DFT results

CoPdNi<sub>2</sub> in P-6m2
functional: vdW-DF-C09
magnetization M: 0.84 μB per atom

MgNb4Se8 in C2/m
functional: r2SCAN
magnetization M: 0.00 μB per atom

Cu<sub>8</sub>Cr<sub>4</sub>Ge<sub>7</sub>O<sub>24</sub> in P2/m
functional: r²SCAN+U
magnetization M: 0.00 μB per atom

MnFe6Ga6 in Immm
functional: r2SCAN
magnetization M: 1.31 μB per atom

Fe<sub>4</sub>Rh<sub>5</sub> in I4/mmm
functional: r2SCAN
magnetization M: 1.68 μB per atom

Ni3PdO8 in R-3m
functional: r2SCAN
magnetization M: 0.00 μB per atom

Cu2Nb3S6 in P3m1
functional: r²SCAN+rVV10
magnetization M: 0.01 μB per atom

double perovskite Sr<sub>2</sub>CaWO<sub>6</sub> in P2<sub>1</sub>/c
functional: r²SCAN+rVV10
magnetization M: 0.00 μB per atom

Sm<sub>3</sub>Mg<sub>2</sub>In in P4/mmm
functional: r2SCAN
remark: 4f moments left out; the magnetic order is undecided
magnetization M: 0.07 μB per atom

Sm<sub>2</sub>Pd<sub>2</sub>In in P4/mbm
functional: r2SCAN
remark: 4f moments left out
magnetization M: 0.00 μB per atom

Ru<sub>2</sub>NiPtO<sub>8</sub> in Immm
functional: PBEsol
magnetization M: 0.11 μB per atom

RhCo<sub>2</sub>Ni in P3m1, (11-20) surface, t<sub>film</sub> = 7.7 Å
functional: PBEsol
magnetization M: 1.20 μB per atom

Sn<sub>6</sub>I<sub>5</sub>Cl<sub>7</sub> in Pmn2<sub>1</sub>
functional: rev-vdW-DF2
magnetization M: 0.00 μB per atom

NaCu<sub>2</sub>VO<sub>4</sub> in C2/c
functional: r2SCAN
magnetization M: 0.00 μB per atom

Fe3SiO in Cmcm
functional: r2SCAN
magnetization M: 1.71 μB per atom

Co10Al3B8 in Immm
functional: r2SCAN
magnetization M: 0.00 μB per atom

Pd<sub>3</sub>Te in I-4
functional: r2SCAN
magnetization M: 0.00 μB per atom

U<sub>2</sub>Al<sub>3</sub>C<sub>4</sub> in P6<sub>3</sub>/mmc
functional: r2SCAN
magnetization M: 0.00 μB per atom

CoZn<sub>2</sub>Se<sub>2</sub>O<sub>9</sub> in P2<sub>1</sub>/m
functional: r2SCAN
magnetization M: 0.21 μB per atom

Mn<sub>2</sub>RuPt<sub>9</sub> in P4/mmm
functional: r2SCAN
magnetization M: 1.14 μB per atom

Sc<sub>5</sub>Pb<sub>3</sub> in P6<sub>3</sub>/mcm
functional: PBE0
magnetization M: 0.00 μB per atom

CaLa<sub>3</sub>Pt<sub>2</sub> in Pmc2<sub>1</sub>
functional: r2SCAN
magnetization M: 0.00 μB per atom

Sr<sub>2</sub>OsO<sub>5</sub>(OH) in P1
functional: r2SCAN
magnetization M: 0.00 μB per atom

TlSn2Se3 in P-3m1
functional: r²SCAN+rVV10
magnetization M: 0.00 μB per atom

MnNiSn in F-43m
functional: HSE06
magnetization M: 1.31 μB per atom

Ba<sub>2</sub>Ir<sub>3</sub>O<sub>9</sub> in I23
functional: r2SCAN
magnetization M: 0.00 μB per atom

Sr<sub>3</sub>RuSb<sub>3</sub> in P1
functional: r2SCAN
magnetization M: 0.00 μB per atom

EuGdV2O8 in I-4m2
functional: r2SCAN
magnetization M: 0.00 μB per atom

Nb<sub>2</sub>Co<sub>12</sub>As<sub>7</sub> in P-6
functional: r2SCAN
magnetization M: 0.51 μB per atom

C10H12Cl2CuN4O2 in P-1
functional: r²SCAN+rVV10
magnetization M: 0.00 μB per atom

SrIr<sub>2</sub> in Fd-3m
functional: r2SCAN
magnetization M: 0.16 μB per atom

LiBaNpN<sub>3</sub> in Cmcm
functional: r2SCAN
magnetization M: 0.00 μB per atom